Calculated properties

- Pd$_{5}$Ni (P4/mmm): HISS (remark: doubtful; without LO-TO splitting) highest optical phonon frequency at Γ 242 cm^-1
- 3C-SiC (F-43m), vacancy of C next to a vacancy of C: DFT-r2SCAN complex binding energy for V$_\text{C}^{2+}$ + V$_\text{C}^{2+}$ ⇌ (V$_\text{C}$-V$_\text{C}$)$^{4+}$ (positive means attraction) -1.40 eV, complex binding energy for V$_\text{C}^{+}$ + V$_\text{C}^{2+}$ ⇌ (V$_\text{C}$-V$_\text{C}$)$^{3+}$ (positive means attraction) -0.10 eV, complex binding energy for V$_\text{C}^{+}$ + V$_\text{C}^{+}$ ⇌ (V$_\text{C}$-V$_\text{C}$)$^{2+}$ (positive means attraction) 1.00 eV, complex binding energy for V$_\text{C}^{0}$ + V$_\text{C}^{+}$ ⇌ (V$_\text{C}$-V$_\text{C}$)$^{+}$ (positive means attraction) 1.54 eV, complex binding energy for V$_\text{C}^{0}$ + V$_\text{C}^{0}$ ⇌ (V$_\text{C}$-V$_\text{C}$)$^{0}$ (positive means attraction) 1.63 eV
- Ca9Al4 (I4/m): DFT-r2SCAN magnetization M 0.00 Bohr magnetons per atom
- Rh5Ag (Cmmm): SevenNet-0 (machine-learned potential) wavenumber of the lowest-lying optical phonon at the Brillouin zone centre (negative if imaginary) 85.41 cm^-1
- Na3AuO (Pm-3m), +2% biaxial strain in the (001) plane: WC mean atomic volume 19.3 Å^3/atom
- Ga$_{2}$Al$_{2}$GeO$_{8}$ (C2/m): DFT-r2SCAN shear modulus μ 98.0 GPa, Young's modulus of elasticity 249 GPa, transverse contraction ratio 0.27, density ρ 4.91 g/cm3, bulk modulus under hydrostatic loading 172 GPa, Ranganathan–Ostoja-Starzewski anisotropy index 0.59
- hexagonal MoTe$_{2}$(0001) with a MgRh$_{2}$O$_{4}$(111) overlayer: r²SCAN+rVV10 ideal work of separation (W$_{sep}$) 1.05 J/m^2, shortest interatomic distance across the interface 2.54 angstrom, interface dipole barrier -0.632 eV
- AuPO4 (C2/c), at 600 K: DFT-r2SCAN ω at 50% κ$_{ph}$ accumulation 47 cm^-1, ω at 90% κ$_{ph}$ accumulation 147 cm^-1
- silver zinc iodide (Ag$_{2}$ZnI$_{4}$) (Pmn2$_{1}$), Li-on-Zn substitution (Li$_\text{Zn}$), 1 in 4: MS-PBEl (remark: doubtful: it includes the strain energy of another functional's geometry) substitutional energy -0.34 eV
- RaCa$_{2}$O$_{3}$ (P$\bar{3}$m1): DFT-r2SCAN shear modulus μ 55 GPa, Young's modulus of elasticity 138 GPa
- Cs3FeO4 (I4/mmm): DFT-HSE06 mean atomic volume 23.4 Å^3/atom
- NbCo5 (F-43m): DFT-r2SCAN shear modulus μ 66.1 GPa, Young's modulus of elasticity 179 GPa, transverse contraction ratio 0.35, density ρ 8.94 g/cm3, bulk modulus under hydrostatic loading 205 GPa, Ranganathan–Ostoja-Starzewski anisotropy index 0.00
- TaRhGe (F$\bar{4}$3m), at 600 K: DFT-r2SCAN lattice thermal conductivity 14 W/m-K, phonon thermal conductivity of the isotopically pure crystal 14 W/m-K, lattice thermal conductivity at a crystallite size of 100 nm 8.7 W/m-K, lattice contribution to the thermal diffusivity 5.9 mm²/s, constant-volume heat capacity 2.34 MJ/(m³ K), anharmonic linewidth/frequency (heat-capacity-weighted, %) 0.78
- MgV$_{2}$(PO$_{4}$)$_{2}$ (C2/c): r²SCAN+U shifted to the HSE06 gap n(0) 1.73, electronic part of the relative permittivity (ε$_{el}$) 2.98, refractive index at a wavelength of 589 nm 1.75, double refraction at long wavelengths 0.012, birefringence (λ = 589 nm) 0.014, Abbe coefficient 48
- Li3Mg12FeO16 (Im-3m): r²SCAN+U (remark: the magnetic order is undecided) maximum local magnetic moment 2.85 μ_B, magnetization 0.12 T, energy advantage of parallel spin alignment over the best alternative arrangement 0.0 meV per magnetic atom
- CaMg$_{3}$GeN$_{4}$ (Cm), C-on-N substitution (C$_\text{N}$), site 2a at 0.14 0 0.54, in equilibrium with the phases into which the crystal would decompose: r²SCAN with HSE06 band edges formation energy with the Fermi level at midgap 4.22 eV
- Zr$_{5}$Ga$_{2}$Sb (I4/mcm): DFT-r2SCAN ⟨V$_{Bader}$⟩(Zr) 18.1 Å3, ⟨V$_{Bader}$⟩(Ga) 22.7 Å3, ⟨V$_{Bader}$⟩(Sb) 31.1 Å3
- Na2Si2O5 (Pna21): DFT-r2SCAN effective mass of electrons 0.50 m0
- Sr$_{2}$Au$_{2}$BiSb (P$\bar{4}$m2): DFT-r2SCAN mean atomic volume 29.5 Å^3/atom
- HfFeRh$_{4}$Zn$_{2}$ (P4/mmm): DFT-r2SCAN volume-normalised absorption cross-section of a small spherical particle in water over 400–700 nm 11 μm²/μm³, volume-normalised absorption cross-section of a small spherical particle in water over 700–1350 nm 4.0 μm²/μm³
- Nb$_{6}$WRh (I4/mmm): DFT-r2SCAN unscreened Drude plasma energy 5.48 eV, smallest principal Drude plasma energy ħω_p 4.41 eV, lowest plasmon energy ħω_pl 11.39 eV, −Re(ε)/Im(ε) at a wavelength of 633 nm 0.32, absorptance averaged over the solar spectrum in the opaque limit 31 %, luminous transmittance T$_{lum}$ for a 10 nm thin film 16 %
- B-type lutetium sesquioxide: DFT-r2SCAN mass-specific isochoric heat capacity at 298 K 0.254 J/g·K
- Sc$_{7}$C$_{2}$Bi$_{3}$ (Cmmm): DFT-r2SCAN plasma frequency 2.41 eV, root-mean-square Fermi velocity 3.19 ×10⁵ m/s, ρ$_{0λ}$ product 27.9 ×10⁻¹⁶ Ω m², minimum plasma energy ħω_p 0.99 eV, maximum plasma frequency 2.98 eV, ρ$_{0λ}$ along the best axis 17.9 ×10⁻¹⁶ Ω m²
- AgYTe$_{2}$(101)/CaZn$_{2}$As$_{2}$(0001) heterostructure: r²SCAN+rVV10 with HSE06 band edges VBO (AgYTe$_{2}$ relative to CaZn$_{2}$As$_{2}$) -0.459 eV, CBO (AgYTe$_{2}$ relative to CaZn$_{2}$As$_{2}$) -0.236 eV
- LiCrBr4 (P2/m): r²SCAN+U+rVV10 formation energy relative to the convex hull 23 meV atom⁻¹, density ρ 4.29 g/cm3
- Y$_{6}$GeTe$_{3}$S$_{2}$ (C2/m): r²SCAN+rVV10 mean atomic volume 25.6 Å^3/atom
- MnAsO$_{2}$ (P$\bar{1}$): r²SCAN+U electric field gradient (EFG) V$_{zz}$ at manganese nuclei 1.53 ×10²¹ V/m², quadrupole asymmetry parameter for manganese 0.37, Mn quadrupolar coupling constant C$_{Q}$ (absolute value) 12.2 MHz, highest pure quadrupole resonance frequency of manganese 3.56 MHz, electric field gradient (EFG) V$_{zz}$ at arsenic nuclei 23.9 ×10²¹ V/m², quadrupole asymmetry parameter for arsenic 0.02
- Cu$_{2}$FeZr$_{3}$S$_{8}$ (R$\bar{3}$m): r²SCAN shifted to the HSE06 gap n(0) 3.65, electronic part of the relative permittivity (ε$_{el}$) 13.4, refractive index at a wavelength of 589 nm 3.18, double refraction at long wavelengths 0.092, birefringence (λ = 589 nm) 0.275, photon energy at which the direct absorption coefficient reaches 1 μm⁻¹ 0.82 eV
- CuGa$_{2}$S$_{4}$ (P$\bar{4}$2m): DFT-r2SCAN (remark: metallic, and in good metals electrons carry most of the heat) B/G ratio 2.19, v$_{l}$ 4.81 km s⁻¹, shear wave velocity 2.56 km s⁻¹, average sound velocity 2.86 km s⁻¹, Debye temp. 312 K, κ$_{min}$ 0.74 W/m-K
- LaRhIr (Imma): DFT-r2SCAN bulk resistivity times mean free path along the axis where the product is largest 23.0 ×10⁻¹⁶ Ω m²
- Ag$_{2}$CdTiS$_{4}$ (Pmn2$_{1}$): DFT-HSE06 highest zone-centre vibrational wavenumber from HSE06, excluding the LO shift 428 cm^-1, HSE06 I$_{IR}$ of the most intense line 888 km/mol per formula unit, ΣI_IR/V (all modes, HSE06) 15.84 km/mol per Å³, HSE06-calculated ratio of the strongest infrared line's strength to the summed strength of all lines 30 %
- Pu2Cl5 (C2/c): r²SCAN+rVV10 m*$_{DOS}$ (electrons) 17 m0, effective density of states in the conduction band at 300 K 1.8e+21 cm^-3, spacing of the two lowest conduction bands in the spin channel of the CBM 0.00 eV, ΔE from CBM to opposite-spin CBM 1.96 eV, hole effective mass m$_{p}$* 44 m0, hole density-of-states effective mass 14 m0